Simulation summary

OsAu5 [Cmmm] | r2SCAN meta-GGA | conventional cell volume (Z = 2) 202.8 Å³
Cd₃ZnHgSTe₄ [P1] | Stillinger-Weber (force field) | cell volume V (10 atoms) 306.8 Å³ | volume per atom 30.68 Å³
InGaAl4N2P4 [Cm] | r2SCAN-L | cell volume V 418.7 Å³ | number of atoms in the cell 24 | volume per atom 17.45 Å³
Ag₃YF₇ [Cm] | r2SCAN meta-GGA | volume of the conventional unit cell 332.4 Å³ | number of atoms in the cell 22